First-principles data

formula & space group & method & remark & result \\
\hline
Ba2SrTi2SnO9 & Cmmm & PBE & - & unit cell volume 399.1 Å³; number of formula units Z 2 \\
CePd2Al3 & P6/mmm & r2SCAN & - & unit cell volume (Z = 1) 108.7 Å³ \\
Ta3Ga2N & P4132 & r2SCAN+rVV10 & - & unit cell volume 337.4 Å³; number of atoms in the cell 24 \\
Ca$_{2}$LuCu$_{4}$ & R$\bar{3}$m & r2SCAN & - & unit cell volume (hexagonal axes) 475.6 Å³; number of atoms in the cell 21 \\
Sr2InBi5 & I4/mmm & PET-OMat-S (machine-learned potential) & - & unit cell volume 516.6 Å³; number of formula units Z 2 \\
CdBe$_{4}$Te$_{5}$ & Pmn2$_{1}$ & r2SCAN & - & unit cell volume 495.6 Å³; number of formula units Z 2 \\
copper(II) bromide & P$\bar{3}$m1 & r2SCAN+rVV10 & - & unit cell volume 69.80 Å³; number of formula units Z 1 \\
Ge2O3 & R-3 & rVV10 & - & unit cell volume (hexagonal axes, Z = 6) 414.4 Å³ \\
CsBeScTe$_{3}$ & Cmcm & r2SCAN+rVV10 & - & unit cell volume 773.5 Å³; number of formula units Z 4; volume per atom 32.23 Å³ \\
Ca$_{2}$RhPt$_{3}$ & R$\bar{3}$m & r2SCAN & - & unit cell volume (hexagonal axes, Z = 3) 330.1 Å³ \\
palladium(II) bromide & Pa$\bar{3}$ & HISS & - & unit cell volume 266.3 Å³; number of atoms in the cell 12 \\
Cs$_{2}$Hg$_{6}$S$_{7}$ & P4$_{2}$nm & PBEsol & - & unit cell volume (30 atoms) 809.1 Å³ \\
Ca4Bi2Te3Br2 & R-3m & optB86b-vdW & - & unit cell volume (hexagonal axes, Z = 3) 1103 Å³ \\
WPtMo$_{2}$S$_{8}$ & P$\bar{6}$m2 & LDA & - & unit cell volume (Z = 1) 205.4 Å³ \\
CuPt-ordered Ga$_{0.5}$Al$_{0.5}$As & - & PBEsol & - & unit cell volume (hexagonal axes) 276.0 Å³; number of atoms in the cell 12 \\
La6Cu6O17 & P312 & r2SCAN & - & unit cell volume 405.1 Å³; number of formula units Z 1 \\
Ti$_{3}$AlB$_{4}$ & Pmmm & PET-OMAD-S (machine-learned potential) & - & unit cell volume (8 atoms) 80.61 Å³ \\
Li5CSe2 & I4/m & r2SCAN & - & unit cell volume 529.3 Å³; number of atoms in the cell 32 \\
Hg$_{3}$Zn$_{5}$S$_{8}$ & P3m1 & PET-OMat-S (machine-learned potential) & - & unit cell volume 361.1 Å³; number of formula units Z 1 \\
PtCoO$_{2}$ delafossite & - & PET-OMat-S (machine-learned potential) & - & unit cell volume (hexagonal axes, 12 atoms) 125.9 Å³ \\
Cu7As & Fm-3m & r2SCAN & - & unit cell volume (32 atoms) 387.2 Å³; volume per atom 12.10 Å³ \\
HfZrTiPd4As4 & Pm & r2SCAN & - & unit cell volume (11 atoms) 194.4 Å³ \\
SmNiAsO & P4/nmm & r2SCAN & - & unit cell volume (Z = 2) 129.3 Å³ \\
CrPt$_{9}$Cu$_{2}$ & P4/mmm & r2SCAN & doubtful & unit cell volume (Z = 1) 174.7 Å³; volume per atom 14.56 Å³ \\